DFT results

DFT-r2SCAN run on rhombohedral Li9N16Ta11 (space group #166) finished: unit-cell volume (hexagonal axes, 108 atoms) = 1041 Å³